First-principles data

ScZrP2 [P4/mmm, tetragonal] was studied in r2SCAN+SOC, where its density of states within about 0.2 eV of the Fermi level equals 0.334 states/eV per atom and its mean Fermi velocity equals 7.274 10⁵ m/s.
Within r²SCAN, Co2Al3 [P-3m1, trigonal] (under biaxial strain of +1% in the (11-20) plane) is found to have a density of states within about 0.2 eV of the Fermi level of 0.772 states/eV per atom, an energy relative to the unstrained cell of 2.471 meV/atom and a mean in-plane stress, positive in tension of 2.946 GPa.
Within HSE, La3Te2S [P-3m1, trigonal] is found to have a density of states within about 0.2 eV of the Fermi level of 0.530 states/eV per atom, a shear modulus (Hill average) of 28.28 GPa, a Young's modulus (Hill average) of 74.27 GPa, an elastic constant C11 of 103.1 GPa, an elastic constant C12 of 36.91 GPa and an elastic constant C13 of 57.98 GPa.
Within GGA-PBEsol, HfIrAuSn [I-4m2, tetragonal] is found to have a density of states within about 0.2 eV of the Fermi level of 0.364 states/eV per atom and a mean Fermi velocity of 3.033 10⁵ m/s.
Within HSE06+D3(BJ), VS2 [R-3m] (-1.6% biaxial strain in the (0001) plane) is found to have a density of states within about 0.2 eV of the Fermi level of 0.475 states/eV per atom, a mean Fermi velocity of 4.839 10⁵ m/s, an energy relative to the unstrained cell of 80.55 meV/atom and a mean in-plane stress, positive in tension of -4.106 GPa.
A (001) film of MoRu6 (about 12 Å thick ({210} on the underlying cubic axes)) was studied in DFT-LDA, where its density of states within about 0.2 eV of the Fermi level equals 1.165 states/eV per atom.
Within BEEF-vdW, HfZrIn [P4/nmm] (-3.6% biaxial strain in the (110) plane, other dimensions held) is found to have a density of states within about 0.2 eV of the Fermi level of 0.860 states/eV per atom, an energy relative to the unstrained cell of 51.40 meV/atom and a mean in-plane stress, positive in tension of -10.64 GPa.
Sc5SiSeS3 [Cm] (-3.6% biaxial strain in the (010) plane) was studied in DFT-LDA, where its density of states within about 0.2 eV of the Fermi level equals 0.408 states/eV per atom.
Ta2AlC MAX phase [P63/mmc, hexagonal] (under biaxial strain of -2.4% in the (10-10) plane) was studied in r2SCAN+SOC, where its density of states within about 0.2 eV of the Fermi level equals 0.300 states/eV per atom, its energy relative to the unstrained cell equals 20.95 meV/atom and its mean in-plane stress, positive in tension equals -10.23 GPa.
Within HSE, SrMgZn2 [R-3m, rhombohedral] is found to have a density of states within about 0.2 eV of the Fermi level of 0.438 states/eV per atom, a mean Fermi velocity of 6.419 10⁵ m/s, a shear modulus (Hill average) of 17.06 GPa, a Young's modulus (Hill average) of 43.62 GPa, an elastic constant C11 of 76.19 GPa and an elastic constant C12 of 24.65 GPa.
Within GGA-PBEsol, Ir2Pt [I4/mmm, tetragonal] is found to have a density of states within about 0.2 eV of the Fermi level of 1.203 states/eV per atom, a mean Fermi velocity of 4.912 10⁵ m/s, a Drude plasma energy (mean over directions) of 8.197 eV, a Drude plasma energy (in the basal plane) of 8.457 eV, a Drude plasma energy (along c) of 7.651 eV and a resistivity times mean free path, ρλ (mean over directions) of 4.331 10⁻¹⁶ Ω m².
Ba3In2Ge2(100) [Immm, orthorhombic] (6.7-Å-thick slab) was studied in GGA-PBEsol, where its density of states within about 0.2 eV of the Fermi level equals 0.651 states/eV per atom.